Simulation summary

Calculations on B19 VPt with GGA-PBEsol yield a conventional cell volume of 55.10 Å³ and a number of formula units Z of 2.

Calculations on BaSrHfO₄ (space group I4mm) with r²SCAN yield a conventional cell volume of 223.7 Å³ and a number of formula units Z of 2.

Calculations on WMoS2Te2 (space group P3m1) with PBE+D3(BJ) yield a conventional cell volume of 245.3 Å³ and a number of formula units Z of 2.

With GGA-PBEsol, we obtain for AgCd₂InS₄ (space group I4̄2m) a conventional cell volume of 388.4 Å³ and a number of formula units Z of 2.

Calculations on Y₂RuPtAl₄ (space group Amm2) with r²SCAN yield a conventional cell volume of 305.3 Å³, a number of atoms in the cell of 16 and a volume per atom of 19.08 Å³.

With r²SCAN, we obtain for Ca₂Mn₃O₈ (space group C2/m) a conventional cell volume (Z = 2) of 297.7 Å³ and a volume per atom of 11.45 Å³.

Calculations on LiSbHf₂O₆ (space group I4̄2m) with SevenNet-0 (machine-learned potential) yield a conventional cell volume (20 atoms) of 261.3 Å³.

With mBEEF, we obtain for LiPbP (space group P4/nmm) a conventional cell volume of 121.5 Å³ and a number of formula units Z of 2.

Calculations on LaPt₄Ni (space group P6/mmm) with r2SCAN-L yield a conventional cell volume of 217.0 Å³ and a number of atoms in the cell of 12.

Calculations on Hf₃TiWC₄ (space group Cm) with r²SCAN yield a conventional cell volume of 228.4 Å³, a number of atoms in the cell of 18 and a volume per atom of 12.69 Å³.

Calculations on rock-salt TiN (space group Fm-3m) with r²SCAN yield a conventional cell volume of 76.22 Å³, a number of atoms in the cell of 8 and a volume per atom of 9.527 Å³.

Calculations on BaSrMg₄Sb₄ (space group P3̄m1) with HSE yield a conventional cell volume (10 atoms) of 313.4 Å³.

With GGA-PBEsol, we obtain for LiIrBiAsO6 (space group R3) a conventional cell volume (hexagonal axes) of 367.3 Å³ and a number of atoms in the cell of 30.

Calculations on KNaO (space group P4/nmm) with r²SCAN yield a conventional cell volume (Z = 2) of 97.14 Å³ and a volume per atom of 16.19 Å³.

Calculations on K₂VF₅·H₂O (space group C2/c) with r2SCAN+U yield a conventional cell volume of 596.6 Å³, a number of atoms in the cell of 44 and a volume per atom of 13.56 Å³.

With SCAN, we obtain for Ni₄In₇Sn (space group P4̄3m) a conventional cell volume (Z = 1) of 230.6 Å³ and a volume per atom of 19.22 Å³.